Calculated properties

Calculations on Sb₂SnTeSe₄ (P1) with HSE06+D3 yield a cell volume V (Z = 1) of 283.2 Å³.
With PET-OMAD-S (machine-learned potential), we obtain for Sr3AlAs3 (Cmce) a cell volume V (56 atoms) of 1570 Å³.
Calculations on CsKPtP₂ (Cmcm) with r2SCANh yield a cell volume V of 570.6 Å³ and a number of atoms in the cell of 20.
Calculations on FrK₄Br₅ (Immm) with PET-MAD-S 1.6+D3(BJ) (machine-learned potential) yield a cell volume V (Z = 2) of 771.7 Å³ and a volume per atom of 38.58 Å³.
Calculations on Sr₂ZrSnO₆ (P4mm) with BLYP yield a cell volume V of 148.8 Å³ and a number of atoms in the cell of 10.
Calculations on MnCo₂Ru₃ (Amm2) with GGA-PBEsol yield a cell volume V of 140.7 Å³ and a number of formula units Z of 2.
Calculations on Pb₂ZrSnO₆ (R3) with r²SCAN yield a cell volume V (hexagonal axes, 30 atoms) of 422.1 Å³.
With r2SCAN+rVV10, we obtain for ZrN₂O₅ (P1̄) a cell volume V of 897.3 Å³, a number of formula units Z of 8 and a volume per atom of 14.02 Å³.
Calculations on Li₂NaPb (Fm3̄m) with r²SCAN yield a cell volume V (16 atoms) of 339.3 Å³ and a volume per atom of 21.21 Å³.
Calculations on Ag2CdSTe (P3m1) with PET-OMat-S (machine-learned potential) yield a cell volume V of 126.2 Å³ and a number of formula units Z of 1.
With SevenNet-0 (machine-learned potential), we obtain for Y₃RhGa₃Si₂ (P6̄2m) a cell volume V (9 atoms) of 174.7 Å³.
Calculations on Zr₂TaC₂ (C2/c) with GGA-PBEsol yield a cell volume V of 288.8 Å³ and a number of formula units Z of 4.
With SCAN, we obtain for Mg3Cd (P63/mmc) a cell volume V of 167.4 Å³ and a number of atoms in the cell of 8.
With optB88-vdW, we obtain for TaNbGe2Si2 (C2/m) a cell volume V (12 atoms) of 192.4 Å³.
Calculations on Na₂HfCl₆ (R3̄) with r2SCAN+rVV10 yield a cell volume V (hexagonal axes, Z = 3) of 683.6 Å³.
With r2SCAN+rVV10, we obtain for KNaTeO₃·3H₂O (P31c) a cell volume V (Z = 2) of 316.2 Å³.
Calculations on K₂NaGaAs₂ (Ibam) with r2SCAN+rVV10 yield a cell volume V of 642.7 Å³ and a number of formula units Z of 4.
With r²SCAN, we obtain for NiIr₄Ga₃ (I4/mmm) a cell volume V (16 atoms) of 216.2 Å³ and a volume per atom of 13.51 Å³.
With r²SCAN, we obtain for K3LaV2O8 (C2/m) a cell volume V of 478.5 Å³ and a number of atoms in the cell of 28.
Calculations on ZrGeSi₂S₈ (I4̄) with GGA-PBEsol yield a cell volume V (Z = 2) of 440.3 Å³.
With r²SCAN, we obtain for Y₃Se₂S₂ (C2/m) a cell volume V of 365.8 Å³, a number of atoms in the cell of 14 and a volume per atom of 26.13 Å³.
Calculations on rock salt PbSe with r²SCAN yield a cell volume V (Z = 4) of 234.9 Å³ and a volume per atom of 29.36 Å³.
Calculations on Mg₂TaAlB₈ (P6/mmm) with r²SCAN yield a cell volume V of 109.3 Å³, a number of formula units Z of 1 and a volume per atom of 9.110 Å³.
Calculations on spinel CdSc₂S₄ with rev-vdW-DF2 yield a cell volume V (Z = 8) of 1240 Å³.
Calculations on Zr₃Fe₂Ir (P4/mmm) with r²SCAN yield a cell volume V (Z = 1) of 101.5 Å³ and a volume per atom of 16.92 Å³.
Calculations on Ga₃As₂Sb (I4̄m2) with PET-OMAD-S (machine-learned potential) yield a cell volume V of 294.8 Å³, a number of formula units Z of 2 and a volume per atom of 24.56 Å³.
Calculations on NbTi₂C₃ (P3̄m1) with GGA-PBEsol yield a cell volume V (Z = 1) of 61.72 Å³.
Calculations on Rb₄HCl₂Br (P2/m) with B1WC yield a cell volume V of 281.3 Å³ and a number of atoms in the cell of 8.
Calculations on FeCoB₂ (Pmn2₁) with GGA-PBEsol yield a cell volume V of 61.03 Å³ and a number of atoms in the cell of 8.
Calculations on LiLuCl4 (I41/a) with r²SCAN yield a cell volume V (Z = 4) of 522.4 Å³.
Calculations on TiCo₆Al₅ (Cmmm) with EAM (force field) yield a cell volume V (24 atoms) of 319.9 Å³.
With PET-MAD-S 1.6 (machine-learned potential), we obtain for Rb₂NaLaF₆ (I4/m) a cell volume V of 371.8 Å³ and a number of atoms in the cell of 20.